Simulation summary

r2SCAN run on Al/Sn co-doped 4H-SiC (N_Al = 10^20.1 cm⁻³, N_Sn = 10^19.6 cm⁻³, T_growth = 2200 °C, anion share = 1) (remark: in holes, at the solubility limit) finished: log10 of the doping limit per cubic centimeter = 20.65
r2SCAN run on Na-doped SnSe (10^18.92 cm⁻³) grown at 450 °C with an anion share of 1 (remark: in holes, at the solubility limit) finished: log10 of the doping limit per cubic centimeter = 20.29